Simulation summary

Calculations on rhombohedral SrFe$_{3}$NiP$_{12}$ (R$\bar{3}$, no. 148) with r²SCAN yield a total magnetic moment per formula unit of 0.00 μB.
Calculations on monoclinic AgSn$_{2}$Bi$_{3}$ (P2$_{1}$/m, no. 11) with r2SCAN+rVV10 yield a total magnetic moment per formula unit of 0.00 μB.
Calculations on rhombohedral RbPrSe$_{2}$ (R$\bar{3}$m, no. 166) with r²SCAN (remark: other calculations of this phase find no net moment) yield a total magnetic moment per formula unit of 2.0 μB.
Calculations on Tl2GeF6 (P-3m1) with HSE yield a total magnetic moment per formula unit of 0.00 μB.
With r2SCAN+U+rVV10, we obtain for tetragonal lithium manganese(III) oxide (I4$_{1}$/amd, no. 141) a total magnetic moment per formula unit of 0.00 μB.
With r2SCAN+rVV10, we obtain for tetragonal ErZnAsO (P4/nmm, no. 129) (remark: 4f moments left out) a total magnetic moment per formula unit of 0.00 μB.
Calculations on Nb3Au (Pm-3n) with optB86b-vdW yield a total magnetic moment per formula unit of 0.00 μB.
Calculations on orthorhombic CdCoCu$_{4}$O$_{6}$ (Pmm2, no. 25) with HSE (remark: not the ground state; doubtful) yield a total magnetic moment per formula unit of 1.00 μB.
With r²SCAN, we obtain for L12 MnZn$_{3}$ (Pm$\bar{3}$m, no. 221) a total magnetic moment per formula unit of 0.00 μB.
With r2SCAN+U+rVV10, we obtain for TiBr2 (P-3m1) (remark: in its own antiferromagnetic order) a total magnetic moment per formula unit of 0.00 μB.
With r2SCAN+rVV10, we obtain for monoclinic MoAu$_{3}$P$_{2}$ (P2$_{1}$, no. 4) a total magnetic moment per formula unit of 0.00 μB.
Calculations on Rh5CuIn4Ga2 (Pmmn) with r2SCAN+rVV10 yield a total magnetic moment per formula unit of 0.00 μB.